Simulation summary

According to PBEsol+DMFT, a (001)-oriented surface of Ba2CuO4 (I4/mmm) (film thickness 19.1 Å) has a Sommerfeld coefficient γ of 2.457 mJ/(mol K²).
At the r2SCAN meta-GGA level, Cd3F4 (Cmmm) shows an energy above the ground-state hull of 50 meV per atom, an E_coh of 3.05 eV atom⁻¹, an electronic DOS g(EF) of 0.05 per eV per atom, an unenhanced Sommerfeld coefficient γ of 0.77 mJ/(mol K²) and a mass density of 6.23 g/cm³.
According to a learned potential, harmonic, on a structure that the potential relaxed and DFT didn't, In4Te3 (Pnnm) has a MLIP ratio of the top to the bottom of the first phonon gap (1 if gapless) of 1.05, a zero-point energy from a machine-learned potential of 17.5 meV per atom and a harmonic lattice entropy at 298 K from ML force field phonons of 340.9 J/(mol K).
At the PBEsol+DMFT level, PtRuNi2Si2 (P4mm) shows a Sommerfeld coefficient γ of 9.588 mJ/(mol K²).
At the r2SCAN meta-GGA level, YCoRu2Ga4 (R-3m) shows an energy above the ground-state hull of 110 meV per atom, an E_coh of 4.50 eV atom⁻¹, an electronic DOS g(EF) of 0.49 per eV per atom, an unenhanced Sommerfeld coefficient γ of 9.28 mJ/(mol K²) and a mass density of 8.29 g/cm³.
Experiment gives HfGeO4 (I41/a) a bulk modulus of 242 GPa. According to first-order quasi-harmonic phonons in HSE06 (with r2SCAN's k-mesh correction), HfGeO4 (I41/a) has a KR (300 K, HSE06) of 226.9 GPa, a mean linear thermal expansion coefficient from 300 to 1000 K calculated with HSE06 of 6.0 ppm/°C, a coefficient of linear thermal expansion αL at 300 K, averaged over directions (HSE06 hybrid functional) of 4.7 ppm/°C, a mode-averaged Gruneisen parameter ⟨γ⟩ from HSE06 at T = 300 K of 1.13, a HSE06 isobaric heat capacity at 300 K of 107.4 J/(mol K) and a thermal pressure coefficient γV at 300 K calculated with HSE06 of 3.23 MPa/K.
At the r2SCAN meta-GGA level, Zr4AlGe (P4/mcc) shows an energy above the ground-state hull of 21 meV per atom, an E_coh of 5.62 eV atom⁻¹, an electronic DOS g(EF) of 0.75 per eV per atom, an unenhanced Sommerfeld coefficient γ of 10.62 mJ/(mol K²) and a mass density of 6.27 g/cm³.
At the r2SCAN meta-GGA level, Sc3Ru5Si2 (P4/mbm) shows an energy above the ground-state hull of 17 meV per atom, an E_coh of 5.98 eV atom⁻¹, an electronic DOS g(EF) of 0.72 per eV per atom, an unenhanced Sommerfeld coefficient γ of 16.9 mJ/(mol K²) and a mass density of 7.50 g/cm³.